## bismuth nickel selenide (Bi₄Ni₃Se₃) (R3̄m, rhombohedral)
r2SCAN meta-GGA results
unit cell volume (hexagonal axes): 708.6 Å³
number of atoms in the cell: 30

## β-alumina-type RbGa₁₁O₁₇
r2SCAN meta-GGA results
unit cell volume (Z = 2): 697.7 Å³

## SnS (Cmcm)
r²SCAN+rVV10 results
unit cell volume (Z = 4): 239.9 Å³

## Ge₄SiC₃ (Pmm2, orthorhombic)
r2SCAN meta-GGA results
unit cell volume (Z = 1): 115.5 Å³
volume per atom: 14.44 Å³